Simulation summary

r2SCAN+U predicts that Ti₂₀V₃O₄₈ (Cm) has a magnetic moment of 0.00 μB per formula unit.
r2SCAN+rVV10 predicts that HgNb₆Te₈ (P-3) has a net magnetic moment of 0.00 μB/formula unit.
r²SCAN gives Ti₅Ta₄N₇ (R-3m) a total magnetic moment per formula unit of 0.00 μB.
r2SCAN+rVV10 gives Hf₆Cu₇Zn₁₆ (Fm-3m) a magnetic moment of 0.00 μB per formula unit.